First-principles data

LDA+SOC gives KRbNaInF6 (space group F-43m) a cell volume (Z = 4) of 595.5 Å³.
LDA gives KEuSiS4 (space group P21) a volume of the unit cell of 318.5 Å³ and a number of formula units Z of 2.
PET-OMat-S (machine-learned potential) predicts that B1 CaS has a volume of the unit cell of 186.8 Å³, a number of atoms in the cell of 8 and a volume per atom of 23.35 Å³.
PBEsol predicts that RbKAu2 (space group Fm-3m) has a cell volume V of 494.2 Å³, a number of formula units Z of 4 and a volume per atom of 30.89 Å³.
rev-vdW-DF2 gives ZrTeSe2 (space group Pm) a volume of the conventional unit cell of 203.5 Å³, a number of formula units Z of 2 and a volume per atom of 25.44 Å³.
r²SCAN+SOC predicts that MgHfZn (space group P4/nmm) has a unit-cell volume of 114.7 Å³, a number of formula units Z of 2 and a volume per atom of 19.11 Å³.
MACE-MPA-0 (machine-learned potential) predicts that Mn3B4 (space group Immm) has a volume of the unit cell (14 atoms) of 105.5 Å³.
r²SCAN-L gives Rb2LiHgF6 (space group Fm-3m) a cell volume V (40 atoms) of 605.7 Å³.